First-principles data

At the PET-MAD-S 1.6 (machine-learned potential) level, Au8Ge [I4/mmm] shows a volume of the conventional unit cell of 319.4 Å³ and a number of atoms in the cell of 18.
According to DFT (PBEsol), HfZrGe4Si2O16 [C2/m] has a cell volume (48 atoms) of 469.7 Å³.
At the r2SCAN meta-GGA level, CuMn7O12 [Im-3] shows a volume of the conventional unit cell of 386.8 Å³ and a number of formula units Z of 2.
According to PET-OMat-S (machine-learned potential), Ga4B3N6Sb [R3m] has a unit cell volume (hexagonal axes, Z = 3) of 459.5 Å³.
At the r2SCAN+rVV10 level, MnP2S6 [R3] shows a unit cell volume (hexagonal axes) of 563.2 Å³ and a number of atoms in the cell of 27.
At the r2SCAN meta-GGA level, BaCu [P63/mmc] shows a cell volume V (8 atoms) of 286.9 Å³.
According to r2SCAN+D4, ordered Ga0.5Al0.5Te [Cm] has a cell volume (24 atoms) of 751.2 Å³.
According to PET-OMat-S (machine-learned potential), AuSn2Sb3 [Cc] has a volume of the conventional unit cell of 845.2 Å³ and a number of atoms in the cell of 24.
At the DFT-LDA level, carborundum [R-3m] shows a unit-cell volume (hexagonal axes) of 129.4 Å³, a number of formula units Z of 6 and a volume per atom of 10.78 Å³.
At the r2SCAN meta-GGA level, nickel monoaluminide [P-6m2] shows a unit cell volume of 24.35 Å³ and a number of atoms in the cell of 2.
At the r2SCAN meta-GGA level, Ba11SrLu23AgO48 [P1] shows a unit cell volume (Z = 1) of 1252 Å³.
According to r2SCAN meta-GGA, Fr3KCd2F9 [P-3m1] has a conventional cell volume (Z = 1) of 295.4 Å³.
According to r2SCAN+rVV10, Hf2Mo [I4/mmm] has a volume of the unit cell of 117.5 Å³ and a number of formula units Z of 2.
At the DFT (PBEsol) level, YSc2N3 [I4/mmm] shows a cell volume (Z = 2) of 147.8 Å³ and a volume per atom of 12.32 Å³.
At the r2SCAN+U level, InVO4 [Cmcm] shows a conventional cell volume (Z = 4) of 325.4 Å³.
At the PET-OMAD-S+D3(BJ) (machine-learned potential) level, indium(II) sulfide [P63/mmc] shows a unit cell volume (Z = 4) of 197.6 Å³ and a volume per atom of 24.70 Å³.
According to mBEEF, ScPtPd2 [P4/mmm] has a cell volume (Z = 1) of 61.93 Å³ and a volume per atom of 15.48 Å³.
According to SevenNet-l3i5 (machine-learned potential), Ti2TaVO8 [P1] has a unit cell volume of 134.1 Å³ and a number of atoms in the cell of 12.
According to r2SCAN meta-GGA, LuScC [C2/m] has a cell volume V (12 atoms) of 229.7 Å³.
According to r2SCAN+rVV10, Au2CmBr5 [P-1] has a cell volume of 473.1 Å³ and a number of atoms in the cell of 16.
According to r2SCAN+rVV10, C14H9Cu2N5S2 [P-1] has a conventional cell volume (64 atoms) of 682.2 Å³.
At the r2SCAN+rVV10 level, Bi2ZnTiMoO9 [Cm] shows a unit cell volume of 692.2 Å³, a number of formula units Z of 4 and a volume per atom of 12.36 Å³.
At the DFT (PBEsol) level, cubic dilithium sulfide shows a unit cell volume (Z = 4) of 180.7 Å³ and a volume per atom of 15.06 Å³.
According to HSE06 hybrid DFT, Zr4Ni4Cu3In3Sn [R3m] has a cell volume V (hexagonal axes, Z = 3) of 741.6 Å³.